First-principles data

crystal & symmetry & theory & result \\
\hline
sperrylite (platinum diarsenide) & - & rev-vdW-DF2 & unit cell volume 219.7 Å³; number of atoms in the cell 12 \\
trigonal Al$_{2}$TiRu$_{3}$ & P-3m1, no. 164 & DFT (LDA) & volume of the unit cell 79.27 Å³; number of formula units Z 1 \\
Na2NiSnO4 & P2/m & r²SCAN+U & volume of the unit cell (Z = 1) 89.76 Å³ \\
monoclinic Ba$_{2}$C$_{2}$At & C2/c, no. 15 & r²SCAN+rVV10 & cell volume 617.0 Å³; number of atoms in the cell 20 \\
tetragonal GaInCuAgTe$_{4}$ & I-4, no. 82 & r²SCAN+rVV10 & cell volume V (Z = 2) 479.4 Å³ \\
rhombohedral ZrLaAs$_{2}$ & R-3m, no. 166 & r²SCAN+rVV10 & volume of the unit cell (hexagonal axes) 289.1 Å³; number of formula units Z 3 \\
VCrIrAl & F-43m & DFT-r2SCAN & unit-cell volume 214.1 Å³; number of formula units Z 4; volume per atom 13.38 Å³ \\
rhombohedral SnPbTe$_{2}$ & R-3m, no. 166 & DFT-PBE & volume of the unit cell (hexagonal axes, Z = 3) 407.3 Å³ \\
Si3GeO8 & C2 & MACE-MPA-0+D3(BJ) (machine-learned potential) & cell volume V 342.0 Å³; number of formula units Z 2 \\
cubic PmPo & Fm-3m, no. 225 & DFT-HSE06 & conventional cell volume (Z = 4) 262.2 Å³; volume per atom 32.77 Å³ \\
monoclinic ThB$_{2}$O$_{5}$ & P2$_{1}$/m, no. 11 & DFT-r2SCAN & volume of the conventional unit cell 195.8 Å³; number of atoms in the cell 16; volume per atom 12.24 Å³ \\
tetragonal Al$_{5}$MoTi$_{2}$ & I4/mmm, no. 139 & DFT-PBEsol & unit cell volume (Z = 2) 244.1 Å³ \\
YZrAsS5 & P21/c & r²SCAN+rVV10 & volume of the unit cell (64 atoms) 1366 Å³ \\
rhombohedral Ni$_{2}$PtGe$_{4}$ & R-3m, no. 166 & PET-OMat-S (machine-learned potential) & unit-cell volume (hexagonal axes, 21 atoms) 329.6 Å³; volume per atom 15.70 Å³ \\
orthorhombic In$_{3}$Ag$_{2}$K & Cmcm, no. 63 & DFT-r2SCAN & volume of the conventional unit cell 628.3 Å³; number of formula units Z 4; volume per atom 26.18 Å³ \\
triclinic C$_{4}$H$_{5}$BrClN$_{3}$ & P-1, no. 2 & HSE06+D3(BJ) & conventional cell volume (28 atoms) 335.8 Å³ \\
rhombohedral Al$_{2}$Ga$_{2}$BP$_{5}$ & R3m, no. 160 & DFT-HSE06 & unit cell volume (hexagonal axes, 30 atoms) 561.0 Å³ \\
monoclinic ZnMg$_{3}$Y$_{6}$ & P2$_{1}$/m, no. 11 & DFT-r2SCAN & volume of the conventional unit cell 556.4 Å³; number of formula units Z 2 \\
BaCaTi$_2$O$_6$ & P4/mmm & PET-OMAD-S (machine-learned potential) & unit-cell volume 119.4 Å³; number of atoms in the cell 10 \\
cubic VTlN$_{2}$ & Fd-3m, no. 227 & B3LYP & unit cell volume 566.8 Å³; number of formula units Z 8 \\
orthorhombic BiFr$_{4}$AsP$_{4}$ & Fmm2, no. 42 & DFT-r2SCAN & unit-cell volume (40 atoms) 1671 Å³; volume per atom 41.78 Å³ \\
CuAl5Te8 & P-42m & HSE06+D3 & volume of the conventional unit cell (14 atoms) 401.1 Å³ \\
tetragonal Mn$_{2}$MgLa$_{2}$P$_{2}$N$_{2}$ & I4/mmm, no. 139 & DFT-r2SCAN & cell volume 310.5 Å³; number of atoms in the cell 18; volume per atom 17.25 Å³ \\
rhombohedral NbTiHfSe$_{6}$ & R3, no. 146 & vdW-DF-cx & unit-cell volume (hexagonal axes, 27 atoms) 593.5 Å³ \\